Calculated properties

TlPbI3 [Cmcm], electrons by HSE06 + SOC → Seebeck coefficient (1e+18 cm⁻³ doping, 900 K) -518 uV/K, Seebeck coefficient (1e+19 cm⁻³ doping, 900 K) -324 uV/K, Seebeck coefficient (1e+20 cm⁻³ doping, 900 K) -158 uV/K, Seebeck coefficient (1e+21 cm⁻³ doping, 900 K) -87 uV/K
N3 P1 Sr2 [Cmce, no. 64], conduction electrons by r2SCAN + SOC → Seebeck coefficient (1e+18 cm⁻³ doping, 900 K) -643 uV/K, Seebeck coefficient (1e+19 cm⁻³ doping, 900 K) -446 uV/K, Seebeck coefficient (1e+20 cm⁻³ doping, 900 K) -258 uV/K, Seebeck coefficient (1e+21 cm⁻³ doping, 900 K) -105 uV/K
Ga1 Ge1 N1 Sr2 [P21/m, no. 11], conduction electrons by HSE06 + SOC → Seebeck coefficient (1e+18 cm⁻³ doping, 900 K) 133 uV/K, Seebeck coefficient (1e+19 cm⁻³ doping, 900 K) -172 uV/K, Seebeck coefficient (1e+20 cm⁻³ doping, 900 K) -264 uV/K, Seebeck coefficient (1e+21 cm⁻³ doping, 900 K) -97 uV/K
Al1 Cu1 S1 Te1 [Cc, no. 9], valence-band holes by r2SCAN + SOC → Seebeck coefficient (1e+18 cm⁻³ doping, 900 K) 688 uV/K, Seebeck coefficient (1e+19 cm⁻³ doping, 900 K) 491 uV/K, Seebeck coefficient (1e+20 cm⁻³ doping, 900 K) 304 uV/K, Seebeck coefficient (1e+21 cm⁻³ doping, 900 K) 163 uV/K
weberite-type La3TaO7 [Cmcm], electrons by HSE06 + SOC → Seebeck coefficient (1e+18 cm⁻³ doping, 900 K) -732 uV/K, Seebeck coefficient (1e+19 cm⁻³ doping, 900 K) -534 uV/K, Seebeck coefficient (1e+20 cm⁻³ doping, 900 K) -336 uV/K, Seebeck coefficient (1e+21 cm⁻³ doping, 900 K) -144 uV/K
delafossite CuRhO2, conduction electrons by HSE06 + SOC → Seebeck coefficient (1e+18 cm⁻³ doping, 900 K) -732 uV/K, Seebeck coefficient (1e+19 cm⁻³ doping, 900 K) -534 uV/K, Seebeck coefficient (1e+20 cm⁻³ doping, 900 K) -337 uV/K, Seebeck coefficient (1e+21 cm⁻³ doping, 900 K) -156 uV/K
Ta1 Te4 [P4/mcc, no. 124], valence-band holes by HSE06 + SOC → Seebeck coefficient (1e+18 cm⁻³ doping, 900 K) -11 uV/K, Seebeck coefficient (1e+19 cm⁻³ doping, 900 K) -11 uV/K, Seebeck coefficient (1e+20 cm⁻³ doping, 900 K) -11 uV/K, Seebeck coefficient (1e+21 cm⁻³ doping, 900 K) -13 uV/K
As1 Li3 [P63/mmc, no. 194], valence-band holes by r2SCAN + SOC (remark: The undoped crystal's own electrons and holes change the coefficient by 10 μV/K or more up to 10¹⁸ per cm³ at 900 K, and the second set's often at heavier doping and lower temperature too. Those values hang on the gap, and on giving electrons and holes the same relaxation time. r2SCAN usually makes a gap too narrow. HSE06 gives these bands a gap of 1.08 eV) → Seebeck coefficient (1e+18 cm⁻³ doping, 900 K) 570 uV/K, Seebeck coefficient (1e+19 cm⁻³ doping, 900 K) 471 uV/K, Seebeck coefficient (1e+20 cm⁻³ doping, 900 K) 283 uV/K, Seebeck coefficient (1e+21 cm⁻³ doping, 900 K) 127 uV/K
Ba2 Ga2 Mg1 P4 [C2/m, no. 12], valence-band holes by HSE06 + SOC → Seebeck coefficient (1e+18 cm⁻³ doping, 900 K) 227 uV/K, Seebeck coefficient (1e+19 cm⁻³ doping, 900 K) 508 uV/K, Seebeck coefficient (1e+20 cm⁻³ doping, 900 K) 325 uV/K, Seebeck coefficient (1e+21 cm⁻³ doping, 900 K) 134 uV/K
B4 Hf1 Ir3 [P63/m, no. 176], conduction electrons by r2SCAN + SOC (remark: The undoped crystal's own electrons and holes change the coefficient by 10 μV/K or more up to 10²¹ per cm³ at 300 K, up to 10²¹ at 600 K and up to 10²¹ at 900 K, and the second set's often at heavier doping and lower temperature too. Those values, of which some even have their sign reversed, hang on the overlap, and on giving electrons and holes the same relaxation time. r2SCAN can close a real gap. HSE06 gives these bands no gap) → Seebeck coefficient (1e+18 cm⁻³ doping, 900 K) 0 uV/K, Seebeck coefficient (1e+19 cm⁻³ doping, 900 K) 0 uV/K, Seebeck coefficient (1e+20 cm⁻³ doping, 900 K) 1 uV/K, Seebeck coefficient (1e+21 cm⁻³ doping, 900 K) 8 uV/K
Hg1 I2 O6 [P21, no. 4], conduction electrons by r2SCAN + SOC → Seebeck coefficient (1e+18 cm⁻³ doping, 900 K) -728 uV/K, Seebeck coefficient (1e+19 cm⁻³ doping, 900 K) -530 uV/K, Seebeck coefficient (1e+20 cm⁻³ doping, 900 K) -333 uV/K, Seebeck coefficient (1e+21 cm⁻³ doping, 900 K) -148 uV/K
As3 Ga4 Sb1 [P-43m, no. 215], conduction electrons by HSE06 + SOC → Seebeck coefficient (1e+18 cm⁻³ doping, 900 K) -319 uV/K, Seebeck coefficient (1e+19 cm⁻³ doping, 900 K) -176 uV/K, Seebeck coefficient (1e+20 cm⁻³ doping, 900 K) -134 uV/K
AgIn2PSe2 [I-4m2], electrons by r2SCAN + SOC (remark: The undoped crystal's own electrons and holes change the coefficient by 10 μV/K or more up to 10¹⁸ per cm³ at 600 K and up to 10¹⁸ at 900 K, and the second set's often at heavier doping and lower temperature too. Those values hang on the gap, and on giving electrons and holes the same relaxation time. r2SCAN usually makes a gap too narrow. HSE06 gives these bands a gap of 0.81 eV) → Seebeck coefficient (1e+18 cm⁻³ doping, 900 K) -155 uV/K, Seebeck coefficient (1e+19 cm⁻³ doping, 900 K) -142 uV/K
Mg1 O6 Ta2 [P321, no. 150], conduction electrons by HSE06 + SOC → Seebeck coefficient (1e+18 cm⁻³ doping, 900 K) -764 uV/K, Seebeck coefficient (1e+19 cm⁻³ doping, 900 K) -565 uV/K, Seebeck coefficient (1e+20 cm⁻³ doping, 900 K) -368 uV/K, Seebeck coefficient (1e+21 cm⁻³ doping, 900 K) -176 uV/K
Ba1 O8 Ti1 V2 [C2/m, no. 12], valence-band holes by HSE06 + SOC → Seebeck coefficient (1e+18 cm⁻³ doping, 900 K) 779 uV/K, Seebeck coefficient (1e+19 cm⁻³ doping, 900 K) 580 uV/K, Seebeck coefficient (1e+20 cm⁻³ doping, 900 K) 382 uV/K, Seebeck coefficient (1e+21 cm⁻³ doping, 900 K) 189 uV/K
BaLa2Ti3O10 [Cmcm], electrons by r2SCAN + SOC → Seebeck coefficient (1e+18 cm⁻³ doping, 900 K) -580 uV/K, Seebeck coefficient (1e+19 cm⁻³ doping, 900 K) -381 uV/K, Seebeck coefficient (1e+20 cm⁻³ doping, 900 K) -186 uV/K, Seebeck coefficient (1e+21 cm⁻³ doping, 900 K) -73 uV/K